{"formula": "LiZrRhPb", "sg": "P4mm", "xc": "r²SCAN", "cell volume (Z = 1) [Å³]": 74.60}
{"formula": "NaAu(SH)2", "sg": "C2", "xc": "r²SCAN", "cell volume [Å³]": 230.9, "number of atoms in the cell": 12}